Simulation summary

Crystal	Symmetry	Case	Method	Remark	Result
LiAlTe2	I-42d	Ni on Li's site	r2SCAN+rVV10 with HSE06 band edges	further charges may be stable	zero-phonon line for electron capture in charge state +1 2.17 eV; lattice reorganization energy λ (e⁻ capture, initial q = +1) 0.22 eV; average vibrational quantum for electron capture by a centre of charge +1 30 meV; S (Huang–Rhys, lower bound) for e⁻ capture at q = +1 7.3; classical electron capture barrier for charge state +1 4.37 eV; emission maximum assuming radiative electron capture by a center of charge +1 1.95 eV
Fe4CoPdNi2	I4mm	-	PET-OMat-S (machine-learned potential)	-	V/N 11.9 Å³/atom